Calculated properties

Q: What does HSE06 + spin-orbit coupling give for conduction electrons in Sn(NH2)2F2 (C2/m)?
A: The highest power factor over relaxation time (300 K) is 2.8 ×10¹⁰ W/(m K² s), the highest power factor over relaxation time (600 K) is 7.9 ×10¹⁰ W/(m K² s) and the highest power factor over relaxation time (900 K) is 14 ×10¹⁰ W/(m K² s).